Computed values

When C11H4O3S2 (space group P2_1, #4) is calculated with r²SCAN+rVV10 shifted to the HSE06 gap, the long-wavelength index of refraction is 2.22, the electronic dielectric constant is 4.92, the n(589 nm) is 2.43, the zero-frequency electronic birefringence Δn(0) is 0.962, the birefringence at 589 nm is 1.487 and the energy at which direct absorption first reaches 1 per micrometre is 1.78 eV.

We ran r²SCAN+rVV10 shifted to the HSE06 gap on BiCdCl (space group Cm) and found that its long-wavelength index of refraction is 3.03, its electronic dielectric constant is 9.21, its n(589 nm) is 3.27, its zero-frequency electronic birefringence Δn(0) is 0.305, its birefringence at 589 nm is 0.664 and its energy at which direct absorption first reaches 1 per micrometre is 1.13 eV.

We ran r²SCAN shifted to the HSE06 gap on Na2O7Si2Zn2 (space group Ama2, #40) and found that its long-wavelength index of refraction is 1.61, its electronic dielectric constant is 2.61, its n(589 nm) is 1.63, its zero-frequency electronic birefringence Δn(0) is 0.025, its birefringence at 589 nm is 0.026 and its Abbe number is 58.

When Se4ThTl4 (space group C2/m, #12) is calculated with r²SCAN+rVV10 shifted to the HSE06 gap, the long-wavelength index of refraction is 3.00, the electronic dielectric constant is 9.00, the n(589 nm) is 3.56, the zero-frequency electronic birefringence Δn(0) is 0.055, the birefringence at 589 nm is 0.303 and the energy at which direct absorption first reaches 1 per micrometre is 2.07 eV.

We ran r²SCAN shifted to the HSE06 gap on AgFSrTe (space group P4/nmm, #129) and found that its long-wavelength index of refraction is 2.45, its electronic dielectric constant is 6.00, its n(589 nm) is 2.68, its zero-frequency electronic birefringence Δn(0) is 0.008, its birefringence at 589 nm is 0.083 and its energy at which direct absorption first reaches 1 per micrometre is 2.26 eV.

We ran r²SCAN shifted to the HSE06 gap on AmNa5O6 (space group C2/m, #12) and found that its long-wavelength index of refraction is 1.87, its electronic dielectric constant is 3.51, its n(589 nm) is 1.92, its zero-frequency electronic birefringence Δn(0) is 0.009, its birefringence at 589 nm is 0.010 and its Abbe number is 24.

When Ca2O6SrTe (space group R-3, #148) is calculated with r²SCAN shifted to the HSE06 gap, the long-wavelength index of refraction is 1.79, the electronic dielectric constant is 3.21, the n(589 nm) is 1.81, the zero-frequency electronic birefringence Δn(0) is 0.008, the birefringence at 589 nm is 0.008 and the Abbe number is 49.

When C13H13BrCuN2O2 (space group P-1, #2) is calculated with r²SCAN+rVV10 shifted to the HSE06 gap, the long-wavelength index of refraction is 1.96, the electronic dielectric constant is 3.83, the n(589 nm) is 2.14, the zero-frequency electronic birefringence Δn(0) is 0.624, the birefringence at 589 nm is 0.928 and the energy at which direct absorption first reaches 1 per micrometre is 2.60 eV.

When C12H36AgBiI12N4 (space group P-1, #2) is calculated with r²SCAN shifted to the HSE06 gap with spin–orbit coupling, the long-wavelength index of refraction is 2.09, the electronic dielectric constant is 4.38, the n(589 nm) is 2.44, the zero-frequency electronic birefringence Δn(0) is 0.093, the birefringence at 589 nm is 0.277 and the energy at which direct absorption first reaches 1 per micrometre is 2.07 eV.

We ran r²SCAN shifted to the HSE06 gap on La2O4Sr (space group Pnma, #62) and found that its long-wavelength index of refraction is 1.98, its electronic dielectric constant is 3.94, its n(589 nm) is 2.02, its zero-frequency electronic birefringence Δn(0) is 0.028, its birefringence at 589 nm is 0.030 and its Abbe number is 36.

When Rb2PaCl4F2 (space group C2/m) is calculated with r²SCAN+rVV10 shifted to the HSE06 gap, the long-wavelength index of refraction is 1.62, the electronic dielectric constant is 2.62, the n(589 nm) is 1.63, the zero-frequency electronic birefringence Δn(0) is 0.065, the birefringence at 589 nm is 0.070 and the Abbe number is 55.

When C8H12CuN4O6V2 (space group P2_1/c, #14) is calculated with r²SCAN+rVV10 shifted to the HSE06 gap, the long-wavelength index of refraction is 1.83, the electronic dielectric constant is 3.34, the n(589 nm) is 1.87, the zero-frequency electronic birefringence Δn(0) is 0.117, the birefringence at 589 nm is 0.134 and the Abbe number is 24.

When C14H13NOS (space group P2_1, #4) is calculated with r²SCAN+rVV10 shifted to the HSE06 gap, the long-wavelength index of refraction is 1.82, the electronic dielectric constant is 3.32, the n(589 nm) is 1.88, the zero-frequency electronic birefringence Δn(0) is 0.137, the birefringence at 589 nm is 0.166 and the Abbe number is 17.

When CaFKNb2O6 (space group Imma, #74) is calculated with r²SCAN shifted to the HSE06 gap, the long-wavelength index of refraction is 2.08, the electronic dielectric constant is 4.35, the n(589 nm) is 2.16, the zero-frequency electronic birefringence Δn(0) is 0.046, the birefringence at 589 nm is 0.054 and the Abbe number is 21.

We ran r²SCAN shifted to the HSE06 gap with spin–orbit coupling on BaPb2Te3 (space group Immm) and found that its long-wavelength index of refraction is 3.82, its electronic dielectric constant is 14.6, its n(589 nm) is 4.76, its zero-frequency electronic birefringence Δn(0) is 0.379, its birefringence at 589 nm is 0.330 and its energy at which direct absorption first reaches 1 per micrometre is 1.13 eV.

We ran r²SCAN shifted to the HSE06 gap on Ca2K2O6Os (space group C2/m, #12) and found that its long-wavelength index of refraction is 2.10, its electronic dielectric constant is 4.42, its n(589 nm) is 1.69, its zero-frequency electronic birefringence Δn(0) is 0.464, its birefringence at 589 nm is 0.885 and its energy at which direct absorption first reaches 1 per micrometre is 1.54 eV.

We ran r²SCAN+U shifted to the HSE06 gap on fairfieldite (Ca2Mn(PO4)2·2H2O) and found that its long-wavelength index of refraction is 1.65, its electronic dielectric constant is 2.73, its n(589 nm) is 1.67, its zero-frequency electronic birefringence Δn(0) is 0.024, its birefringence at 589 nm is 0.024 and its Abbe number is 72. When it is measured, the refractive index is 1.644 (fairfieldite, at 589 nm, single tabulated value).

We ran r²SCAN shifted to the HSE06 gap on kononovite (FMgNaO4S) and found that its long-wavelength index of refraction is 1.53, its electronic dielectric constant is 2.34, its n(589 nm) is 1.54, its zero-frequency electronic birefringence Δn(0) is 0.008, its birefringence at 589 nm is 0.008 and its Abbe number is 92.

When CsP2RbYb2 (space group P4mm, #99) is calculated with r²SCAN+rVV10 shifted to the HSE06 gap, the long-wavelength index of refraction is 2.61, the electronic dielectric constant is 6.82, the n(589 nm) is 3.25, the zero-frequency electronic birefringence Δn(0) is 0.063, the birefringence at 589 nm is 0.198 and the energy at which direct absorption first reaches 1 per micrometre is 1.66 eV.

We ran r²SCAN shifted to the HSE06 gap on K3MgO9Pu2 (space group P-3m1, #164) and found that its long-wavelength index of refraction is 2.20, its electronic dielectric constant is 4.86, its n(589 nm) is 2.37, its zero-frequency electronic birefringence Δn(0) is 0.051, its birefringence at 589 nm is 0.073 and its energy at which direct absorption first reaches 1 per micrometre is 2.48 eV.

We ran r²SCAN shifted to the HSE06 gap on AgF6IrPd (space group P4_2nm, #102) and found that its long-wavelength index of refraction is 2.25, its electronic dielectric constant is 5.05, its n(589 nm) is 1.35, its zero-frequency electronic birefringence Δn(0) is 0.013, its birefringence at 589 nm is 0.645 and its energy at which direct absorption first reaches 1 per micrometre is 1.61 eV.

When AlK2LiP2 (space group Ibam, #72) is calculated with r²SCAN shifted to the HSE06 gap, the long-wavelength index of refraction is 2.39, the electronic dielectric constant is 5.71, the n(589 nm) is 2.59, the zero-frequency electronic birefringence Δn(0) is 0.082, the birefringence at 589 nm is 0.100 and the Abbe number is 8.9.

When Cu2O5Rb6 (space group Cm, #8) is calculated with r²SCAN shifted to the HSE06 gap, the long-wavelength index of refraction is 1.85, the electronic dielectric constant is 3.41, the n(589 nm) is 2.01, the zero-frequency electronic birefringence Δn(0) is 0.380, the birefringence at 589 nm is 0.676 and the energy at which direct absorption first reaches 1 per micrometre is 2.75 eV.

We ran r²SCAN+rVV10 shifted to the HSE06 gap on Br6CsHTc (space group P-1, #2) and found that its long-wavelength index of refraction is 2.13, its electronic dielectric constant is 4.56, its n(589 nm) is 2.33, its zero-frequency electronic birefringence Δn(0) is 0.238, its birefringence at 589 nm is 0.324 and its energy at which direct absorption first reaches 1 per micrometre is 2.52 eV.

When I6KLiTe (space group P312, #149) is calculated with r²SCAN+rVV10 shifted to the HSE06 gap, the long-wavelength index of refraction is 2.46, the electronic dielectric constant is 6.04, the n(589 nm) is 2.93, the zero-frequency electronic birefringence Δn(0) is 0.083, the birefringence at 589 nm is 0.199 and the energy at which direct absorption first reaches 1 per micrometre is 2.50 eV.

We ran r²SCAN+rVV10 shifted to the HSE06 gap on Cs2LiSb2Ti (space group Ibam, #72) and found that its long-wavelength index of refraction is 2.67, its electronic dielectric constant is 7.15, its n(589 nm) is 3.37, its zero-frequency electronic birefringence Δn(0) is 0.408, its birefringence at 589 nm is 1.130 and its energy at which direct absorption first reaches 1 per micrometre is 1.38 eV.

When K5NaO2Cl2 (space group Amm2) is calculated with r²SCAN+rVV10 shifted to the HSE06 gap, the long-wavelength index of refraction is 1.61, the electronic dielectric constant is 2.59, the n(589 nm) is 1.66, the zero-frequency electronic birefringence Δn(0) is 0.005, the birefringence at 589 nm is 0.008 and the energy at which direct absorption first reaches 1 per micrometre is 2.73 eV.

When C16H20O2S (space group P-1, #2) is calculated with r²SCAN+rVV10 shifted to the HSE06 gap, the long-wavelength index of refraction is 1.72, the electronic dielectric constant is 2.97, the n(589 nm) is 1.75, the zero-frequency electronic birefringence Δn(0) is 0.236, the birefringence at 589 nm is 0.265 and the Abbe number is 33.

We ran r²SCAN shifted to the HSE06 gap on ε-H2O2Zn and found that its long-wavelength index of refraction is 1.57, its electronic dielectric constant is 2.46, its n(589 nm) is 1.58, its zero-frequency electronic birefringence Δn(0) is 0.004, its birefringence at 589 nm is 0.002 and its Abbe number is 48. In the lab, it shows a refractive index of 1.58 (wülfingite, at 589 nm, greatest principal value).

We ran r²SCAN+U shifted to the HSE06 gap on CdVO3 (space group Pnma) and found that its long-wavelength index of refraction is 2.04, its electronic dielectric constant is 4.17, its n(589 nm) is 2.11, its zero-frequency electronic birefringence Δn(0) is 0.151, its birefringence at 589 nm is 0.163 and its Abbe number is 16.

We ran r²SCAN shifted to the HSE06 gap on K2O9Te4 (space group P2_1/c, #14) and found that its long-wavelength index of refraction is 1.96, its electronic dielectric constant is 3.85, its n(589 nm) is 2.02, its zero-frequency electronic birefringence Δn(0) is 0.166, its birefringence at 589 nm is 0.191 and its Abbe number is 24.

We ran r²SCAN shifted to the HSE06 gap on F6IrY (space group R-3, #148) and found that its long-wavelength index of refraction is 1.57, its electronic dielectric constant is 2.45, its n(589 nm) is 1.58, its zero-frequency electronic birefringence Δn(0) is 0.019, its birefringence at 589 nm is 0.021 and its Abbe number is 63.